Simulation summary

Zn$_{3}$InGe$_{4}$O$_{12}$ (R3) / DFT (r2SCAN) / optical transmission window width above the lowest-energy plasmon 0.00 eV / hyperbolic bandwidth 0.25 eV / chroma C* 12 / lightness in CIE L*a*b* colour space 24 / a* (redness/greenness) -1 / yellowness (b*) -12
scandium titanium nitride (Sc$_{2}$TiN$_{3}$) (I4/mmm) / r²SCAN+rVV10 / optical transmission window width above the lowest-energy plasmon 0.00 eV / hyperbolic bandwidth 0.00 eV / chroma C* 13 / lightness in CIE L*a*b* colour space 52 / a* (redness/greenness) -9 / yellowness (b*) -10